C4N4PbS4Sr (C2, No. 5) (with the lattice vectors of BaPbC4N4S4) was studied in HSE06, where its computed E_g^dir equals 4.027 eV.
Ta2NbRh3 (P4/mmm) was studied in r2SCAN, where its D(E_F) with spin-orbit interaction equals 0.73 per eV per atom and its atomisation energy per atom including spin-orbit effects equals 6.68 eV atom⁻¹.
Gd2Zn(SO4)2(TeO3)2 (P-1) was studied in r2SCAN, where its elastic stiffness C24 equals -0.5 GPa, its elastic stiffness C25 equals -9.1 GPa, its elastic stiffness C26 equals -0.4 GPa, its elastic stiffness C34 equals 8.9 GPa, its elastic stiffness C35 equals -1.6 GPa and its elastic stiffness C36 equals 11.4 GPa.
Within r2SCAN, inverse perovskite CInSc3 is found to have a Sc–C nearest-neighbor distance of 2.27 Å and a Sc–In nearest-neighbor distance of 3.21 Å.
CePt (Cmcm, No. 63) was studied in B3LYP (remark: in its own antiferromagnetic order), where its net magnetic moment μ equals 0.0 μ_B/atom.
Within r2SCAN, BaMg3Ag2 (P6/mmm) is found to have a perceptual lightness L* of 89, an a* value of -1, a CIELAB yellow-blue coordinate b* of 3 and a C* of 3.
Valence-band holes in SrZn(OH)4·H2O (P-1, No. 2) was studied in r2SCAN with spin–orbit coupling (remark: The holes are so heavy that they may hop rather than move in bands, which the calculation assumes), where its S (300 K, doping 1e+18 cm⁻³) equals 773 μV/K, its S (300 K, doping 1e+19 cm⁻³) equals 575 μV/K, its S (300 K, doping 1e+20 cm⁻³) equals 377 μV/K and its S (300 K, doping 1e+21 cm⁻³) equals 182 μV/K.
Within HSE06, Hg2MgS3 (Cc, No. 9) (+3.6% uniaxial deformation along [010]) is found to have a V/N of 25 Å³/atom.
Within r2SCAN, Cs4F12Ga2KLi (R-3m, No. 166) is found to have an average Bader charge of Cs of 0.93 e, an average Bader charge of K of 0.89 e, an average Bader charge of Li of 0.91 e, an average Bader charge of Ga of 2.17 e and an average Bader charge of F of -0.82 e.
Au5CdSi (Cmcm, No. 63) was studied in r2SCAN, where its V/N equals 18 Å³/atom.
Within r2SCAN, a neutral O vacancy in Mg3Nb6O11 (P-3m1) (site 2d at 1/3 2/3 0.81, O-rich) is found to have a formation energy of 5.5 eV.
Within r2SCAN, La6RuRh (R-3) is found to have an electronic density of states at the Fermi level N(E_F) of 0.94 per eV per atom.
Ca2MgPuO6 (P21/c) was studied in r2SCAN, where its m_h* (∥ b) equals 3.1 m0, its hole mass 10° off the ab-plane normal equals 3.6 m0 and its effective mass of holes at 10° to the a-axis equals 16 m0.
AsCo2PPd2 (P4mm, No. 99) was studied in r2SCAN, where its electron-phonon resistivity at 300 K equals 27 micro-ohm cm.
AgLaOSe (P4/nmm, No. 129) was studied in LDA, where its ΔE_f equals -2.1 eV atom⁻¹.
Al2Nb3 (P4/mbm, No. 127) was studied in optB88-vdW (remark: doubtful: it includes the strain energy of another functional's geometry), where its ΔE_f equals -0.3 eV atom⁻¹.
MoNaO2 (P-1, No. 2) (temperature: 900, bands: hse06, carriers: electrons, doping: 19) was studied in strained cells' levels (r2SCAN, without spin-orbit coupling), where its deformation potential constant E_1 for electrons equals 1.4 eV.
Within HSE06, AgAuSe6Sr2Y2 (Amm2, No. 38) is found to have a softest optical mode frequency at q = 0 (negative if unstable) of 17.85 cm⁻¹.
Within r2SCAN, AlLaMgPt (Cmc2_1, No. 36) is found to have a V/N of 22 Å³/atom.
Within r2SCAN+rVV10, rhombohedral BaTiO3(11-20) covered by tetragonal BiOCl(001) is found to have a work of separation of 0.419 J/m², a minimum distance across the interface d_min of 3.01 Å and an interface dipole barrier of 0.380 eV.
Within r2SCAN, Al5CuSc (P4/mmm, No. 123) is found to have an interband contribution to ε_2 at 0.5 eV of 50, an interband contribution to ε_2 at 0.75 eV of 39, an interband contribution to ε_2 at 1 eV of 33, an interband contribution to ε_2 at 1.25 eV of 22, an interband contribution to ε_2 at 1.5 eV of 18 and an interband contribution to ε_2 at 2 eV of 29.
Within vdW-DF-cx, TaPtSe3Te (Cm) (-3.6% biaxial strain in the (100) plane) is found to have a V/N of 22 Å³/atom.
Within r2SCAN with spin–orbit coupling, alpha-H2Mg (P4_2/mnm, No. 136) is found to have a r2SCAN band gap with spin-orbit coupling of 4.38 eV.
Al4CoCuIr2 (C222, No. 21) was studied in r2SCAN, where its average DOS within approximately ±0.2 eV of the Fermi level equals 0.279 states/eV per atom, its spin polarization near E_F equals -77.88 % and its largest on-site spin moment equals 1.584 Bohr magnetons.